Calculated properties

Crystal	Space group	Method	Result
Ca2Mn2VO8	C2	r²SCAN	unit cell volume (26 atoms) 302.6 Å³
cubic boron monoarsenide	-	GGA-PBE	unit cell volume 111.5 Å³; number of formula units Z 4
tausonite (strontium titanium oxide)	-	MACE-MPA-0 (machine-learned potential)	unit cell volume (Z = 1) 61.31 Å³
Ga3IO8	P-421m	r2SCAN+rVV10	unit cell volume 247.2 Å³; number of atoms in the cell 24
copper monoselenide	Fm-3m	GGA-PBE	unit cell volume 138.2 Å³; number of atoms in the cell 8
Zr7Rh3B16	R-3m	r²SCAN	unit cell volume (hexagonal axes) 1636 Å³; number of formula units Z 6
CaScF5	C2/c	r²SCAN	unit cell volume 432.3 Å³; number of formula units Z 4
NaMnF4 (sodium manganese fluoride)	P21/c	GGA-PBE	unit cell volume (Z = 2) 163.7 Å³
CuAl4	Ccce	PET-OMat-S (machine-learned potential)	unit cell volume (Z = 4) 338.9 Å³; volume per atom 16.94 Å³
Ga2AlP3 (gallium aluminum phosphide)	P3m1	GFN1-xTB (tight binding)	unit cell volume 265.6 Å³; number of formula units Z 2; volume per atom 22.14 Å³
L10 MnPd	P4/mmm	GGA-PBEsol	unit cell volume 28.39 Å³; number of formula units Z 1
antiperovskite Cr3GaN	-	PET-OMAD-S (machine-learned potential)	unit cell volume (5 atoms) 53.86 Å³; volume per atom 10.77 Å³